{"compound": "GaAlAs2O8", "space_group": "P-1", "method": "DFT-r2SCAN", "unit cell volume [Å³]": 217.7, "number of atoms in the cell": 24}
{"compound": "IrTaTi2", "space_group": "Ama2", "method": "DFT-r2SCAN", "unit cell volume [Å³]": 256.3, "number of atoms in the cell": 16, "volume per atom [Å³]": 16.02}